DFT results

| Formula | Space group | Case | Theory | Remark | Result | measured |
|---|---|---|---|---|---|---|
| PdSrAs2 | Cmcm, No. 63 | - | DFT-r2SCAN | - | plasma frequency ωp 4.48 eV; Fermi velocity vF (rms) 7.57 ×10⁵ m/s; figure of merit ρ0λ 19.7 ×10⁻¹⁶ Ω m²; plasma frequency along the direction where it is lowest 2.47 eV; maximum plasma energy ħω_p 5.76 eV; electrical resistivity times electron mean free path (ρ·λ) for transport along the best axis 13.5 ×10⁻¹⁶ Ω m² | - |
| α-quartz SiO2 | - | Va_O×, charge state 0 | DFT-HSE06 | this method missed its lab check | ΔEf referenced to half a gas-phase O2 molecule 5.42 eV | - |
| In4Se3 | Pnnm, No. 58 | - | r2SCANh | - | computed Eg 1.0 eV | band gap 0.65 eV |
| AgCl(111) (Fm-3m)/MgBr2(0001) (P-3m1) interface | - | - | r2SCAN+rVV10 with HSE06 band edges | - | valence band offset (AgCl relative to MgBr2) 1.47 eV; conduction band offset (AgCl relative to MgBr2) -1.63 eV | - |
| AgY5S8 | I-4, No. 82 | - | DFT-r2SCAN | - | convex hull distance ΔE_hull 49 meV per atom; energy of cohesion 5.48 eV/atom; D_calc 4.61 g cm⁻³ | - |
| beta-GeBr4 | - | - | r2SCAN+rVV10 | - | convex hull distance ΔE_hull 0.0 meV per atom; energy of cohesion 2.67 eV/atom; D_calc 3.90 g cm⁻³ | - |
| ordered Zr0.5Ti0.5Ir2Cu | P4/mmm, No. 123 | - | SOGGA11 | - | computed Eg 0.0 eV | - |
| Ce2Br5 | P21/m, No. 11 | - | MS1 | doubtful: the run may have ended in a false, metastable or unconverged electronic or spin state | electronic DOS in a window of about ±0.4 eV centered on the Fermi energy 0.708 states/eV per atom | - |
| HgMnIn2F6 | Fm-3m, No. 225 | - | PBEsol+U | doubtful | min. optical phonon freq. at Γ (imag. as negative) -100.1 cm⁻¹ | - |
| VTiSb4 | P2/m, No. 10 | - | DFT-r2SCAN | - | formation energy -0.2 eV/atom | - |
| Pd6SiC2 | P-6, No. 174 | - | DFT-r2SCAN | - | computed Eg 0.0 eV | - |
| Sc3Se2S2 | C2/m, No. 12 | - | DFT-r2SCAN | - | rms displacement of S along the a axis at 298 K 0.078 Å; u_rms(S) along b at 298 K 0.076 Å; rms vibrational amplitude of sulfur in the c direction at 298 K 0.085 Å | - |